{"compound": "Y2SnSe4", "space_group": "#227", "method": "r2SCAN+rVV10", "ratio of bulk to shear moduli (K/G)": 9.17, "longitudinal acoustic velocity [km/s]": 3.50, "speed of sound (transverse waves) [km/s]": 1.08, "v_m [km/s]": 1.23, "Debye temp. [K]": 117, "minimum lattice thermal conductivity [W/(m·K)]": 0.32}
{"compound": "BaIr2Ga3", "space_group": "#63", "method": "r2SCAN", "remark": "metallic, and in good metals electrons carry most of the heat", "ratio of bulk to shear moduli (K/G)": 2.19, "longitudinal acoustic velocity [km/s]": 4.19, "speed of sound (transverse waves) [km/s]": 2.23, "v_m [km/s]": 2.50, "Debye temp. [K]": 276, "minimum lattice thermal conductivity [W/(m·K)]": 0.66}
{"compound": "Hf2CoAl3", "space_group": "#194", "method": "r2SCAN", "remark": "metallic, and in good metals electrons carry most of the heat", "ratio of bulk to shear moduli (K/G)": 1.30, "longitudinal acoustic velocity [km/s]": 5.71, "speed of sound (transverse waves) [km/s]": 3.51, "v_m [km/s]": 3.88, "Debye temp. [K]": 457, "minimum lattice thermal conductivity [W/(m·K)]": 1.1}
{"compound": "Sc4Pd2ZnIn", "space_group": "R-3m", "method": "r2SCAN", "remark": "metallic, and in good metals electrons carry most of the heat", "ratio of bulk to shear moduli (K/G)": 2.86, "longitudinal acoustic velocity [km/s]": 4.79, "speed of sound (transverse waves) [km/s]": 2.34, "v_m [km/s]": 2.63, "Debye temp. [K]": 293, "minimum lattice thermal conductivity [W/(m·K)]": 0.74}
{"compound": "Ba3Ga8", "space_group": "#71", "method": "r2SCAN", "remark": "metallic, and in good metals electrons carry most of the heat", "ratio of bulk to shear moduli (K/G)": 1.43, "longitudinal acoustic velocity [km/s]": 3.91, "speed of sound (transverse waves) [km/s]": 2.36, "v_m [km/s]": 2.60, "Debye temp. [K]": 262, "minimum lattice thermal conductivity [W/(m·K)]": 0.55}
{"compound": "BeCN2", "space_group": "I-42d", "method": "r2SCAN", "ratio of bulk to shear moduli (K/G)": 2.04, "longitudinal acoustic velocity [km/s]": 9.29, "speed of sound (transverse waves) [km/s]": 5.06, "v_m [km/s]": 5.64, "Debye temp. [K]": 796, "minimum lattice thermal conductivity [W/(m·K)]": 2.4}
{"compound": "La2HfPt4Si3", "space_group": "#115", "method": "r2SCAN", "remark": "metallic, and in good metals electrons carry most of the heat", "ratio of bulk to shear moduli (K/G)": 3.44, "longitudinal acoustic velocity [km/s]": 4.21, "speed of sound (transverse waves) [km/s]": 1.93, "v_m [km/s]": 2.17, "Debye temp. [K]": 241, "minimum lattice thermal conductivity [W/(m·K)]": 0.62}
{"compound": "LaRh4Zn8", "space_group": "I4/mmm", "method": "r2SCAN", "remark": "metallic, and in good metals electrons carry most of the heat", "ratio of bulk to shear moduli (K/G)": 2.63, "longitudinal acoustic velocity [km/s]": 4.69, "speed of sound (transverse waves) [km/s]": 2.35, "v_m [km/s]": 2.64, "Debye temp. [K]": 314, "minimum lattice thermal conductivity [W/(m·K)]": 0.83}
{"compound": "VNi9Si2", "space_group": "#123", "method": "r2SCAN", "remark": "metallic, and in good metals electrons carry most of the heat", "ratio of bulk to shear moduli (K/G)": 2.09, "longitudinal acoustic velocity [km/s]": 6.86, "speed of sound (transverse waves) [km/s]": 3.71, "v_m [km/s]": 4.14, "Debye temp. [K]": 562, "minimum lattice thermal conductivity [W/(m·K)]": 1.7}
{"compound": "Ca3Cu6Zn2", "space_group": "#229", "method": "r2SCAN", "remark": "metallic, and in good metals electrons carry most of the heat", "ratio of bulk to shear moduli (K/G)": 2.35, "longitudinal acoustic velocity [km/s]": 4.37, "speed of sound (transverse waves) [km/s]": 2.28, "v_m [km/s]": 2.55, "Debye temp. [K]": 293, "minimum lattice thermal conductivity [W/(m·K)]": 0.74}
{"compound": "Ca2InRuO6", "space_group": "#12", "method": "r2SCAN", "ratio of bulk to shear moduli (K/G)": 2.59, "longitudinal acoustic velocity [km/s]": 6.87, "speed of sound (transverse waves) [km/s]": 3.47, "v_m [km/s]": 3.89, "Debye temp. [K]": 501, "minimum lattice thermal conductivity [W/(m·K)]": 1.4}
{"compound": "half-Heusler ErAuSn", "method": "r2SCAN", "ratio of bulk to shear moduli (K/G)": 1.92, "longitudinal acoustic velocity [km/s]": 3.81, "speed of sound (transverse waves) [km/s]": 2.11, "v_m [km/s]": 2.35, "Debye temp. [K]": 242, "minimum lattice thermal conductivity [W/(m·K)]": 0.53}
{"compound": "Ca2(BO3)Cl", "space_group": "#14", "method": "r2SCAN", "ratio of bulk to shear moduli (K/G)": 2.08, "longitudinal acoustic velocity [km/s]": 6.38, "speed of sound (transverse waves) [km/s]": 3.46, "v_m [km/s]": 3.86, "Debye temp. [K]": 467, "minimum lattice thermal conductivity [W/(m·K)]": 1.2}
{"compound": "Y3Pd2Al9", "space_group": "Immm", "method": "r2SCAN", "remark": "metallic, and in good metals electrons carry most of the heat", "ratio of bulk to shear moduli (K/G)": 1.55, "longitudinal acoustic velocity [km/s]": 6.12, "speed of sound (transverse waves) [km/s]": 3.60, "v_m [km/s]": 3.99, "Debye temp. [K]": 448, "minimum lattice thermal conductivity [W/(m·K)]": 1.1}
{"compound": "MnThSe3", "space_group": "#63", "method": "r2SCAN", "ratio of bulk to shear moduli (K/G)": 2.11, "longitudinal acoustic velocity [km/s]": 4.02, "speed of sound (transverse waves) [km/s]": 2.17, "v_m [km/s]": 2.42, "Debye temp. [K]": 249, "minimum lattice thermal conductivity [W/(m·K)]": 0.55}
{"compound": "BaGe(BO3)2", "space_group": "#148", "method": "r2SCAN", "ratio of bulk to shear moduli (K/G)": 2.31, "longitudinal acoustic velocity [km/s]": 6.46, "speed of sound (transverse waves) [km/s]": 3.38, "v_m [km/s]": 3.78, "Debye temp. [K]": 496, "minimum lattice thermal conductivity [W/(m·K)]": 1.4}
{"compound": "La4Pt3Cu", "space_group": "#6", "method": "r2SCAN", "remark": "metallic, and in good metals electrons carry most of the heat", "ratio of bulk to shear moduli (K/G)": 4.00, "longitudinal acoustic velocity [km/s]": 3.24, "speed of sound (transverse waves) [km/s]": 1.40, "v_m [km/s]": 1.59, "Debye temp. [K]": 161, "minimum lattice thermal conductivity [W/(m·K)]": 0.39}
{"compound": "BaSc2F8", "space_group": "#12", "method": "r2SCAN", "ratio of bulk to shear moduli (K/G)": 2.66, "longitudinal acoustic velocity [km/s]": 5.95, "speed of sound (transverse waves) [km/s]": 2.98, "v_m [km/s]": 3.34, "Debye temp. [K]": 431, "minimum lattice thermal conductivity [W/(m·K)]": 1.2}
{"compound": "VMoS4", "space_group": "#187", "method": "r2SCAN+rVV10", "ratio of bulk to shear moduli (K/G)": 1.58, "longitudinal acoustic velocity [km/s]": 4.81, "speed of sound (transverse waves) [km/s]": 2.82, "v_m [km/s]": 3.13, "Debye temp. [K]": 356, "minimum lattice thermal conductivity [W/(m·K)]": 0.85}
{"compound": "HfRhIrAl", "space_group": "#119", "method": "r2SCAN", "remark": "metallic, and in good metals electrons carry most of the heat", "ratio of bulk to shear moduli (K/G)": 2.21, "longitudinal acoustic velocity [km/s]": 5.13, "speed of sound (transverse waves) [km/s]": 2.73, "v_m [km/s]": 3.05, "Debye temp. [K]": 364, "minimum lattice thermal conductivity [W/(m·K)]": 0.95}
{"compound": "SrPd4CuSn2", "space_group": "#166", "method": "r2SCAN", "remark": "metallic, and in good metals electrons carry most of the heat", "ratio of bulk to shear moduli (K/G)": 3.18, "longitudinal acoustic velocity [km/s]": 3.66, "speed of sound (transverse waves) [km/s]": 1.72, "v_m [km/s]": 1.94, "Debye temp. [K]": 215, "minimum lattice thermal conductivity [W/(m·K)]": 0.55}
{"compound": "BaSr2RhO5", "space_group": "#71", "method": "r2SCAN", "ratio of bulk to shear moduli (K/G)": 1.94, "longitudinal acoustic velocity [km/s]": 5.74, "speed of sound (transverse waves) [km/s]": 3.17, "v_m [km/s]": 3.54, "Debye temp. [K]": 426, "minimum lattice thermal conductivity [W/(m·K)]": 1.1}
{"compound": "Mn3Pt", "space_group": "#139", "method": "r2SCAN", "remark": "metallic, and in good metals electrons carry most of the heat", "ratio of bulk to shear moduli (K/G)": 1.73, "longitudinal acoustic velocity [km/s]": 4.63, "speed of sound (transverse waves) [km/s]": 2.64, "v_m [km/s]": 2.94, "Debye temp. [K]": 358, "minimum lattice thermal conductivity [W/(m·K)]": 0.92}
{"compound": "TiIrSe4", "space_group": "#12", "method": "r2SCAN+rVV10", "remark": "metallic, and in good metals electrons carry most of the heat", "ratio of bulk to shear moduli (K/G)": 2.04, "longitudinal acoustic velocity [km/s]": 3.05, "speed of sound (transverse waves) [km/s]": 1.66, "v_m [km/s]": 1.86, "Debye temp. [K]": 200, "minimum lattice thermal conductivity [W/(m·K)]": 0.46}